crystal; space group; method; remark; bulk modulus divided by modulus of rigidity; longitudinal speed of sound [km s⁻¹]; shear-wave speed cs [km s⁻¹]; Debye velocity [km s⁻¹]; Debye temperature θD [K]; minimum lattice thermal conductivity [W/(m K)]
orthorhombic TiZrCuO5; P212121, no. 19; DFT (r2SCAN); -; 2.37; 6.80; 3.54; 3.96; 528; 1.6
monoclinic Ga9Ni13; C2/m, no. 12; DFT (r2SCAN); metallic, and in good metals electrons carry most of the heat; 2.38; 5.58; 2.90; 3.24; 422; 1.2